DFT results

Task: estimate the PBE result for rhombohedral Co4GeSi in R-3m (remark: another spin order may be lower).
Answer: net magnetic moment 1.3 μB per formula unit

Q: What does r²SCAN give for Pt2NiCu3 in P-3m1 (remark: another spin order may be lower)?
A: The magnetic moment is 1.30 μB/formula unit.